GdBi2O4I (P4/mmm)
functional: r2SCAN meta-GGA
net magnetic moment μ: 0.00 μB per atom

Sc2RuIn3 (P63/mmc)
functional: r2SCAN meta-GGA
spontaneous magnetization: 0.061 T
spin polarisation at the Fermi level: 22 %

GdPt4In (F-43m)
functional: r2SCAN meta-GGA
magnitude of the Gd spin magnetic moment with spin-orbit coupling: 7.01 μ_B
total ms (with SOC): 7.03 μB per formula unit

Zr2MoAu (Fm-3m), using the Ti2MoAu cell parameters
functional: DFT-LDA
density of states within about 0.2 eV of the Fermi energy: 0.650 states/eV per atom
mean Fermi velocity ⟨vF⟩: 4.767 10⁵ m/s

MnTi(BO3)2 (R-3)
functional: r²SCAN+U
shear modulus of elasticity: 78.4 GPa
Young's modulus E: 201 GPa
Poisson ratio (ν): 0.28
ρ: 3.82 g/cm³
bulk modulus of elasticity: 148 GPa
universal anisotropy index A^U: 0.99

Fr2Rb2Se (R-3m)
functional: r²SCAN with the coupling to phonons
r2SCAN Sommerfeld coefficient: 6.95 mJ/(mol K²)

Li2CaRuCl8 (P-1)
functional: r²SCAN+rVV10
electron DOS mass mde: 15 m_e
Nc at room temperature: 1.4e+21 cm^-3
E(next same-spin CB) − E(lowest CB): 0.10 eV
mh*: 5.7 m_e
density of states effective mass of holes: 7.5 m_e
hole effective density of states (Nv) at room temperature: 5.1e+20 cm^-3

Na2Sc2TeS6 (C2/m)
functional: HSE06 hybrid DFT
computed minimum direct band gap: 2.83 eV
computed band gap with SOC: 2.65 eV
computed min. direct gap (incl. SOC): 2.67 eV

ZrNi2Al (P63/mmc)
functional: HSE06 hybrid DFT
ΔEf: -0.66 eV atom⁻¹

HfRhNiZn (I-4m2)
functional: TM
density of states within about 0.4 eV of the Fermi energy: 0.389 states/eV per atom

AlGaAs2 (001) [zincblende (100)]/TiS2 (0001) stack
functional: r²SCAN+rVV10 with HSE06 band edges
valence band offset Ev(AlGaAs2) − Ev(TiS2): 0.18 eV
conduction band offset Ec(AlGaAs2) − Ec(TiS2): 1.32 eV

SrY5 (Cm)
functional: r2SCAN meta-GGA
net magnetic moment μ: 0.00 μB per atom

Sc5Bi4Se (I4/mmm)
functional: r2SCAN meta-GGA
Drude plasma energy: 2.6 eV
Fermi velocity vF (rms): 0.48 ×10⁶ m/s
electron–phonon coupling-weighted log-average phonon energy ħω_log: 11 meV
coupling-weighted RMS phonon energy: 14 meV
product λ⟨ω²⟩ of electron-phonon coupling strength and mean-square phonon energy: 71 meV²
phonon energy at which the cumulative electron-phonon coupling λ(ω) reaches half its total: 9.6 meV

Na2Li2ZrO4 (C2/m)
functional: r2SCAN meta-GGA
electron DOS mass mde: 0.67 m_e
Nc at room temperature: 1.4e+19 cm^-3
energy difference between the first and second conduction bands: 0.41 eV
mh*: 2.5 m_e
density of states effective mass of holes: 4.9 m_e
hole effective density of states (Nv) at room temperature: 2.7e+20 cm^-3

Sr2SnO2S2 (C2/m)
functional: r²SCAN shifted to the HSE06 gap
direct absorption edge (α = 1 μm⁻¹): 3.84 eV
computed excess of the optical onset over the energy gap: 0.36 eV
direct absorption edge (α = 10 μm⁻¹): 4.16 eV
absorption coefficient at 589 nm from direct transitions: 0.00 per μm
ideal solar conversion efficiency of a 0.5 micron thick PV cell without phonon-assisted absorption: 0.3 %

zinc rhodium oxide spinel, Al substitutional on Zn (Al_Zn), at the chemical potential limit most favorable to the defect
functional: r²SCAN with HSE06 band edges
remark: further charges may be stable
formation energy E_f of the defect with charge 0 for a Fermi level at the top of the valence band: 2.41 eV

Ca2NiIn8 (P4/mmm)
functional: r2SCAN meta-GGA
spectral reflectance R(λ) at 450 nm: 72 %
spectral reflectance R(λ) at 550 nm: 75 %
spectral reflectance R(λ) at 633 nm: 75 %
spectral reflectance R(λ) at 650 nm: 76 %

Mn4Ni15Si (P4/mmm)
functional: r2SCAN meta-GGA
intraband plasma frequency: 4.30 eV
RMS Fermi velocity: 4.16 ×10⁵ m/s
ρ0λ product: 13.2 ×10⁻¹⁶ Ω m²
minimum plasma frequency: 3.82 eV
largest principal plasma frequency: 4.52 eV
resistivity–mean free path product along the best axis: 11.3 ×10⁻¹⁶ Ω m²

Ca2Pd2Ge (Fdd2), hole transport
functional: r²SCAN with spin–orbit coupling
remark: The undoped crystal's own electrons and holes change the coefficient by 10 μV/K or more up to 10²⁰ per cm³ at 300 K, up to 10²¹ at 600 K and up to 10²¹ at 900 K, and the second set's often at heavier doping and lower temperature too. Those values, of which some even have their sign reversed, hang on the overlap, and on giving electrons and holes the same relaxation time. HSE06 gives these bands no gap
Seebeck coefficient α for a doping density of 1e+18/cm³ at room temperature: -12 uV/K
Seebeck coefficient α for a doping density of 1e+19/cm³ at room temperature: -12 uV/K
Seebeck coefficient α for a doping density of 1e+20/cm³ at room temperature: -9 uV/K
Seebeck coefficient α for a doping density of 1e+21/cm³ at room temperature: 21 uV/K

gamma-nitrogen, at a pressure of 3 GPa
functional: CHGNet 0.3.0+D3(BJ) (machine-learned potential)
wavenumber of the lowest-lying optical phonon at the Brillouin zone centre (negative if imaginary): -184.2 cm^-1

Cu5ZnO8 (F-43m)
functional: r2SCAN meta-GGA
shear modulus of elasticity: 67.6 GPa
Young's modulus E: 181 GPa
Poisson ratio (ν): 0.34
ρ: 6.06 g/cm³
bulk modulus of elasticity: 187 GPa
universal anisotropy index A^U: 0.17

SnP2N4 (Cmm2)
functional: r2SCAN meta-GGA
energy above the ground-state hull: 0.0 meV per atom
E_coh per atom: 4.63 eV atom⁻¹
ρ: 4.11 g/cm³
formation enthalpy with spin-orbit coupling: -0.458 eV atom⁻¹

BaSrGa2 (Amm2)
functional: r2SCAN meta-GGA
Fermi-level DOS projected onto Ba 5d orbitals (per eV per Ba atom): 0.86
Fermi-level DOS projected onto Sr 4d orbitals (per eV per Sr atom): 0.64
Fermi-level DOS projected onto Ga 4s orbitals (per eV per Ga atom): 0.023
Fermi-level DOS projected onto Ga 4p orbitals (per eV per Ga atom): 0.95

tin niobate (P3)
functional: r2SCAN meta-GGA
ρ: 5.25 g/cm³
formation energy with respect to competing phases: 86 meV per atom
E_coh per atom: 6.19 eV atom⁻¹